{"compound": "CaIn2", "space_group": "P63/mmc", "system": "(10-12) surface", "method": "r2SCAN", "nitrogen adsorption energy calculated with the r²SCAN functional [eV]": -0.22}